| crystal | space group | case | theory | result |
|---|---|---|---|---|
| tetragonal BeZnGe₂As₄ | I4̄2m, no. 121 | Li on the Be site, in the growth environment that most promotes this defect | r2SCAN with HSE06 band edges | formation energy (E_F = E_g/2) 0.99 eV |
| Ca3Ga2Sn4 | C2/m | - | r2SCAN | imaginary part of the dielectric constant due to interband transitions at 0.5 eV 35; imaginary part of the dielectric constant due to interband transitions at 0.75 eV 18; imaginary part of the dielectric constant due to interband transitions at 1 eV 17; imaginary part of the dielectric constant due to interband transitions at 1.25 eV 13; imaginary part of the dielectric constant due to interband transitions at 1.5 eV 15; imaginary part of the dielectric constant due to interband transitions at 2 eV 20 |
| Na2H4Te2O7 | P-1 | holes | r2SCAN with spin–orbit coupling | thermopower at 900 K for a doping level of 1e+18 cm⁻³ 798 uV/K; thermopower at 900 K for a doping level of 1e+19 cm⁻³ 599 uV/K; thermopower at 900 K for a doping level of 1e+20 cm⁻³ 401 uV/K; thermopower at 900 K for a doping level of 1e+21 cm⁻³ 202 uV/K |
| tetragonal YMgAu₂ | P4/mmm, no. 123 | - | r2SCAN | V/N 20.4 Å^3/atom |